At the PBE0 level, strontianite (SrCO3) in Pnma shows a calculated E_gap of 7.3 eV.